{"formula": "monoclinic CeBePuN₃", "sg": "P2₁/m, No. 11", "xc": "r²SCAN", "density of states at the Fermi level with spin-orbit coupling [per eV per atom]": 0.80}